When the (110) facet of hafnium cobalt silicide (Hf₂Co₃Si₄) (Pbcn) (outermost layer Hf, subsurface Si) is calculated with r2SCAN, the isotropic surface stress f (tensile positive) is 3.1 N/m. We ran r2SCAN on the (001) facet of scandium nickel phosphide (ScNi₂P₂) (I4/mmm) (outermost layer a half layer of Sc, subsurface P) and found that its isotropic surface stress f (tensile positive) is 1.7 N/m. We ran r2SCAN+rVV10 on an intermetallic Ca₂Zn₂Bi₃(010) slab (C2/m) (outermost layer Ca₂Zn₂Bi₃, subsurface Ca₂Zn₂Bi₃) and found that its isotropic surface stress f (tensile positive) is 0.5 N/m. When a NaCl-type PrO(110) slab (outermost layer a half layer of PrO, subsurface PrO) is calculated with r2SCAN, the isotropic surface stress f (tensile positive) is 1.2 N/m. We ran r2SCAN on an intermetallic Ba₂SrPt(001) slab (Pnna) (outermost layer a half layer of Sr, subsurface Pt) and found that its isotropic surface stress f (tensile positive) is 0.0 N/m. We ran r2SCAN+rVV10 on the (010) facet of sodium erbium chloride (NaErCl₄) (P2/c) (outermost layer 2 Cl, subsurface Na) (remark: 4f levels left out) and found that its isotropic surface stress f (tensile positive) is 0.3 N/m. When the (100) surface of Sn2IF3 (Cmcm) (ending in half a plane of Sn2IF3 over Sn2IF3) is calculated with r2SCAN, the isotropic surface stress f (tensile positive) is 0.2 N/m. We ran r2SCAN on an intermetallic La₅Rh₄(010) slab (Pnma) (outermost layer Rh, subsurface La) and found that its isotropic surface stress f (tensile positive) is -0.8 N/m. When the (110) surface of Ta4Rh5 (I4/mmm) (ending in half a plane of Rh over 2 Ta) is calculated with r2SCAN, the isotropic surface stress f (tensile positive) is 2.3 N/m. When the (0001) facet of scandium telluride (ScTe) (P6₃/mmc) (outermost layer a half layer of Te, subsurface Sc) is calculated with r2SCAN, the isotropic surface stress f (tensile positive) is 0.1 N/m. When a CaRu₂GeC(112) slab (Cmcm) (outermost layer Ru, subsurface Ge) is calculated with r2SCAN, the isotropic surface stress f (tensile positive) is 1.5 N/m. When the (11̄1) facet of silver molybdenum oxide (Ag₂Mo₂O₇) (P1̄) (outermost layer O, subsurface Ag) is calculated with r2SCAN, the isotropic surface stress f (tensile positive) is 0.2 N/m. We ran r2SCAN on the (201̄) facet of iron chromium sulfide (FeCr₂S₄) (C2/m) (outermost layer S, subsurface Cr) and found that its isotropic surface stress f (tensile positive) is 0.6 N/m. We ran r2SCAN on the (001) surface of CaNiAl6 (P4/mmm) (ending in half a plane of Ca over Al) and found that its isotropic surface stress f (tensile positive) is 2.6 N/m. We ran r2SCAN on the (101) facet of yttrium tungsten carbide (YWC₂) (Pnma) (outermost layer Y, subsurface C and Y) and found that its isotropic surface stress f (tensile positive) is -3.2 N/m. When an intermetallic Ca₄Ag₃Bi(011̄8) slab (R3̄m) (outermost layer Ag, subsurface Ca) is calculated with r2SCAN, the isotropic surface stress f (tensile positive) is 0.6 N/m. When the (010) surface of Na2H4Te2O7 (P-1) (ending in H over H, O, HO and H) is calculated with r2SCAN, the isotropic surface stress f (tensile positive) is 0.0 N/m. We ran r2SCAN+rVV10 on the (011) surface of BaSnS3 (Pnma) (ending in Ba over S) and found that its isotropic surface stress f (tensile positive) is 0.0 N/m. When the (010) facet of indium vanadium oxide (InV₂O₆) (P1̄) (outermost layer O, subsurface V) is calculated with r2SCAN+U, the isotropic surface stress f (tensile positive) is 3.3 N/m. When the (100) surface of PdSn (Pnma) (ending in Sn over Pd) is calculated with r2SCAN, the isotropic surface stress f (tensile positive) is 2.0 N/m. We ran r2SCAN on an intermetallic LaAl₄(001) slab (I4/mmm) (outermost layer a half layer of La, subsurface Al) and found that its isotropic surface stress f (tensile positive) is 0.7 N/m.